DFT results

Calculations on Zn2SbBr in P-4m2 with DFT (LDA) yield a computed band gap of 0.69 eV. Calculations on LaCuO3 in R-3c with DFT-r2SCAN yield a 298 K rms displacement ⟨u_c²⟩^(1/2) of lanthanum atoms of 0.072 angstrom, a u_rms,⊥c(La, 298 K) of 0.073 angstrom, a 298 K rms displacement ⟨u_c²⟩^(1/2) of copper atoms of 0.055 angstrom, a u_rms,⊥c(Cu, 298 K) of 0.056 angstrom, a 298 K rms displacement ⟨u_c²⟩^(1/2) of oxygen atoms of 0.095 angstrom and a u_rms,⊥c(O, 298 K) of 0.087 angstrom. With r²SCAN+U, we obtain for Sc2GaTiO6 in Pbcm a maximum local magnetic moment of 0.57 μ_B, a Js of 0.00 T and a ferromagnetic stabilization energy relative to the lowest competing magnetic order of -130 meV per magnetic atom. With DFT-r2SCAN, we obtain for a BaGe6/Si(110) stack an interface energy of 0.407 J m⁻². With r²SCAN+rVV10, we obtain for the (100) surface of TaTe4 in P4/mcc (ending in Te over Te and Ta) a half the trace of the surface stress tensor (tensile positive) of 0.7 N/m. With DFT-r2SCAN, we obtain for the (11-2) surface of Sc2V3O8 in C2 a specific surface energy of 0.97 J m⁻². Calculations on zirconium disulfide in P63mc (-1.5% biaxial strain in the (0001) plane) with HSE06+D3 yield a computed band gap of 1.77 eV. In the lab, unstrained ZrS2 (phase not stated) shows a band gap of 1.68 eV (indirect). Calculations on TlFeBr3(010) in Pnma (7.6 Å film) with TM (remark: doubtful: it includes the strain energy of another functional's geometry) yield a specific surface energy of 0.23 J m⁻². With DFT-r2SCAN, we obtain for Fe2RuIr6 in P-1 a Bader volume averaged over Fe sites of 9.4 Å3, a Bader volume averaged over Ru sites of 13.0 Å3 and a Bader volume averaged over Ir sites of 15.3 Å3. With DFT-r2SCAN, we obtain for rhombohedral Cr2S3 in R-3 (remark: the magnetic order is undecided) a maximum local magnetic moment of 2.65 μ_B, a Js of 0.00 T and a ferromagnetic stabilization energy relative to the lowest competing magnetic order of -21 meV per magnetic atom. In experiments on it, the ordered moment is 1.36 μB (β, for Cr, 4.2 K, Cr II site). Calculations on Rb2SeBr6 in Fm-3m (on the lattice of Rb2SeCl6) with DFT-HSE06 yield a bulk modulus B0 of 28 GPa. Calculations on Ga2Al3N5 in R3m (at 2 GPa) with DFT-r2SCAN yield a cell parameter a of 3.117 angstrom, a c lattice constant of 38.19 angstrom, a ρ of 4.501 g/cm³, a mean distance to the closest neighbouring atom of 1.893 angstrom, a minimum first-shell coordination distance d_min of Al of 1.876 angstrom and a maximum distance from Al to its first-shell neighbors of 1.901 angstrom. Calculations on IBr3 in P-1 with r²SCAN+D3(BJ) yield a computed minimum direct band gap of 1.295 eV. Calculations on HfCu3Zn in P21/m with DFT-r2SCAN yield a width of the photon-energy range with hyperbolic dispersion of 0.00 eV and an avg. Im ε_inter for λ from 800 to 2500 nm of 47. With DFT (LDA), we obtain for CoI3 in C2/m (remark: doubtful) a mh* (harmonic average over directions) of 4.812 mₑ. Calculations on In-site Sn (site 3 of 8) in In4S3Se3 in Pm (1 in 16) with MS-B86bl yield a computed maximum gap around the Fermi energy of 0.691 eV and a computed energy gap between occupied and unoccupied states of 0.000 eV.